First-principles data

[DFT (r2SCAN)] BaAu2SnGe [P4/nmm]: shear modulus of elasticity = 28.3 GPa, Young modulus = 74.7 GPa, Poisson coefficient = 0.32, volumetric mass density = 9.83 g/cm^3, incompressibility K = 69.5 GPa, universal anisotropy index (5G_V/G_R + K_V/K_R − 6) = 0.30
[r2SCAN+rVV10 with HSE06 band edges] PrNbO4 (110)/ZnSiN2 (100) heterojunction (remark: 4f levels left out): valence-band edge of PrNbO4 above that of ZnSiN2 = -0.338 eV, conduction-band edge of PrNbO4 above that of ZnSiN2 = 0.0213 eV
[r2SCAN+U] orthorhombic ErMnO3: Er-projected mean phonon frequency = 131 cm⁻¹, Mn-projected mean phonon frequency = 294 cm⁻¹, O-projected mean phonon frequency = 424 cm⁻¹
[r2SCAN+U] CsV(SO4)2 [P-3]: mean net atomic charge of Cs from Bader analysis = 0.93 e, mean net atomic charge of V from Bader analysis = 2.09 e, mean net atomic charge of S from Bader analysis = 4.11 e, mean net atomic charge of O from Bader analysis = -1.40 e